Calculated properties

According to r2SCAN, BaSrTi2O6 [Cm] has a maximum longitudinal piezoelectric constant e_33 of 9.11 C/m², a highest longitudinal piezoelectric charge constant of 188.5 pC/N, a maximum longitudinal piezoelectric voltage coefficient of 79.9 mV m/N, a largest shear piezoelectric strain constant of 396.0 pC/N, a d_h of 29.2 pC/N and a max. k_t² of 45.2 %.
According to r²SCAN+rVV10, SrSnP2Se6 [P2_1, No. 4] has a maximum longitudinal piezoelectric constant e_33 of 0.98 C/m², a highest longitudinal piezoelectric charge constant of 25.5 pC/N, a maximum longitudinal piezoelectric voltage coefficient of 109.4 mV m/N, a largest shear piezoelectric strain constant of 20.3 pC/N, a d_h of 31.9 pC/N and a max. k_t² of 12.1 %.